- orthorhombic HfRhGe2 (Pbam, orthorhombic): DFT-r2SCAN total DOS at the Fermi energy calculated with SOC 0.53 per eV per atom
- orthorhombic LuSn2 (Cmcm, orthorhombic): DFT-r2SCAN total DOS at the Fermi energy calculated with SOC 0.38 per eV per atom
- orthorhombic Mg2IrB6 (Pbam, orthorhombic): DFT-r2SCAN total DOS at the Fermi energy calculated with SOC 0.04 per eV per atom, atomisation energy per atom including spin-orbit effects 5.53 eV atom⁻¹
- hexagonal Hf3Mo3AsP2 (P-62m, hexagonal): DFT-r2SCAN total DOS at the Fermi energy calculated with SOC 0.35 per eV per atom
- trigonal Zn2PbAs2 (P-3m1, trigonal): DFT-r2SCAN total DOS at the Fermi energy calculated with SOC 0.09 per eV per atom
- La2CrIr3As4 (P-4m2): DFT-r2SCAN total DOS at the Fermi energy calculated with SOC 0.36 per eV per atom
- tetragonal Y2Au4Ga3Al (P-4m2, tetragonal): DFT-r2SCAN total DOS at the Fermi energy calculated with SOC 0.43 per eV per atom
- Ba4Al3Sn (Pmm2): DFT-r2SCAN total DOS at the Fermi energy calculated with SOC 0.56 per eV per atom
- hexagonal Mg5Au (P-62m, hexagonal): DFT-r2SCAN total DOS at the Fermi energy calculated with SOC 0.25 per eV per atom
- MgFe4Sn6 (I-42m): DFT-r2SCAN total DOS at the Fermi energy calculated with SOC 0.42 per eV per atom
- orthorhombic Y3Au2Zn9 (Immm, orthorhombic): DFT-r2SCAN total DOS at the Fermi energy calculated with SOC 0.38 per eV per atom
- hexagonal TmPtAs (P63/mmc, hexagonal): DFT-r2SCAN total DOS at the Fermi energy calculated with SOC 0.21 per eV per atom
- tetragonal WFe3Si2 (P4/mmm, tetragonal): DFT-r2SCAN total DOS at the Fermi energy calculated with SOC 0.37 per eV per atom, atomisation energy per atom including spin-orbit effects 5.22 eV atom⁻¹
- monoclinic Mg4Ir2B3 (C2/m, monoclinic): DFT-r2SCAN total DOS at the Fermi energy calculated with SOC 0.28 per eV per atom, atomisation energy per atom including spin-orbit effects 4.64 eV atom⁻¹
- δ-WN (P-6m2, hexagonal): DFT-r2SCAN total DOS at the Fermi energy calculated with SOC 0.51 per eV per atom, atomisation energy per atom including spin-orbit effects 6.32 eV atom⁻¹
- WAs2 (C2/m): DFT-r2SCAN total DOS at the Fermi energy calculated with SOC 0.33 per eV per atom
- monoclinic Tl2CrUS4 (P2/m, monoclinic): DFT-r2SCAN total DOS at the Fermi energy calculated with SOC 0.29 per eV per atom
- orthorhombic CaAu (Pnma, orthorhombic): DFT-r2SCAN total DOS at the Fermi energy calculated with SOC 0.53 per eV per atom
- orthorhombic CoPt2 (Immm, orthorhombic): DFT-r2SCAN total DOS at the Fermi energy calculated with SOC 0.75 per eV per atom, atomisation energy per atom including spin-orbit effects 5.06 eV atom⁻¹
- C15 TaCo2: DFT-r2SCAN total DOS at the Fermi energy calculated with SOC 0.75 per eV per atom, atomisation energy per atom including spin-orbit effects 5.70 eV atom⁻¹
- monoclinic Pd8AuZn2 (C2/m, monoclinic): DFT-r2SCAN total DOS at the Fermi energy calculated with SOC 0.68 per eV per atom
- tetragonal LaIr2GaSi (P4/nmm, tetragonal): DFT-r2SCAN total DOS at the Fermi energy calculated with SOC 0.61 per eV per atom
- tetragonal Hf2ZrNbO (P4/mmm, tetragonal): DFT-r2SCAN total DOS at the Fermi energy calculated with SOC 0.52 per eV per atom, atomisation energy per atom including spin-orbit effects 6.46 eV atom⁻¹
- Hf3Fe2Pd (P4/mmm): DFT-r2SCAN total DOS at the Fermi energy calculated with SOC 0.52 per eV per atom